Simulation summary

Within r2SCAN, TiHf2O6 (P-31m) is found to have a volume of the conventional unit cell of 103.7 Å³ and a number of atoms in the cell of 9.

Within r2SCAN, Na2AgAsTe4 (I-4) is found to have a volume of the conventional unit cell of 528.2 Å³ and a number of atoms in the cell of 16.

rock-salt tin monosulfide was studied in LDA, where its volume of the conventional unit cell (Z = 4) equals 184.1 Å³ and its volume per atom equals 23.01 Å³.

Pt3S3TeSe2 (Cm) was studied in BEEF-vdW, where its volume of the conventional unit cell (Z = 2) equals 417.6 Å³.

GeTi3O8 (C222) was studied in GFN1-xTB (tight binding), where its volume of the conventional unit cell equals 246.0 Å³ and its number of atoms in the cell equals 24.

CO2 (C2/c) was studied in PBEsol, where its volume of the conventional unit cell equals 331.6 Å³ and its number of atoms in the cell equals 48.

Within r²SCAN+D3(BJ), Ti2SeS5 (Pm) is found to have a volume of the conventional unit cell of 152.2 Å³ and a number of atoms in the cell of 8.

AgCuIn2Te4 (I-42m) was studied in PET-OMat-S (machine-learned potential), where its volume of the conventional unit cell (16 atoms) equals 528.4 Å³.